First-principles data

| Crystal | Space group | Functional | Remark | Result |
|---|---|---|---|---|
| Re2S3Te | P3m1, trigonal | PBE+D3(BJ) | - | magnetic moment per formula unit 0.45 μB |
| Fe-Rh-Al compound FeRh2Al | P4/mmm, tetragonal | SCAN+rVV10 | other calculations of this phase find no net moment | net magnetic moment per formula unit 4.40 μB |
| NaPt4S8 | R-3m | r2SCAN+rVV10 | the magnetic order is undecided | net magnetic moment per formula unit 0.00 μB |
| Ti-Au compound TiAu4 | I4/m, tetragonal | r²SCAN | - | net magnetic moment 0.00 μB/formula unit |
| C2NaO2V3 | P6_3/mmc, hexagonal | r²SCAN | - | net moment 0.00 μB per formula unit |
| Zn3AsI3 | Pm | r2SCAN+rVV10 | - | magnetic moment 0.00 μB per formula unit |
| copper iron bromide Cu2Fe2Br7 | C2/c, monoclinic | r2SCAN+U+rVV10 | - | total magnetic moment 0.00 μB/formula unit |
| Co-Al compound Co5Al | P-62m, hexagonal | SOGGA11 | - | net moment 7.03 μB per formula unit |
| potassium gold tin oxide K3AuSn2O3 | P-3m1, trigonal | vdW-DF3-opt2 | - | magnetic moment 0.00 μB per formula unit |
| tetragonal AgCl2Cs | - | HSEsol | - | net moment per formula unit 0.00 μB |
| Cs-Li-Bi compound CsLi2Bi | P-3m1, trigonal | r2SCAN+rVV10 | - | total magnetic moment 0.00 μB/formula unit |
| bismuth chromium oxide Bi2CrO5 | Cmc2_1, orthorhombic | r²SCAN | another spin order may be lower | total magnetic moment per formula unit 1.99 μB |
| Zr-Cu-Sn compound ZrCuSn | P6_3mc, hexagonal | r2SCAN+rVV10 | - | net magnetic moment per formula unit 0.00 μB |
| magnesium cobalt oxide MgCoO2 | Pmc2_1, orthorhombic | LDA+U | - | net moment 0.00 μB/formula unit |
| potassium copper selenide KCuSe | P6_3/mmc, hexagonal | HSEsol | - | magnetic moment 0.00 μB/formula unit |
| GaO10Ru2Sr2V | P1, triclinic | r²SCAN | - | magnetic moment 0.00 μB per formula unit |
| YAuSb | P63/mmc | r²SCAN | - | total magnetic moment 0.00 μB per formula unit |
| B3BiMn4O10 | Cm, monoclinic | PBE+U | - | total magnetic moment 0.00 μB/formula unit |
| BiPt3Se5 | P31c | r²SCAN | - | total magnetic moment per formula unit 0.00 μB |
| Zn12TiSi5O24 | P1 | r2SCANh | - | net moment 0.00 μB/formula unit |
| Mg2CeSi2 | P4/mmm | SOGGA | - | net magnetic moment 0.44 μB per formula unit |
| Cs3NiGe4 | Pmmn | r2SCAN+rVV10 | - | magnetic moment 0.00 μB per formula unit |
| strontium ruthenium phosphide SrRu2P2 | I4/mmm, tetragonal | r²SCAN | - | net magnetic moment 0.00 μB per formula unit |
| Hf-Ir compound HfIr | P2_1/m, monoclinic | r²SCAN | - | total spin moment 0.00 μB/formula unit |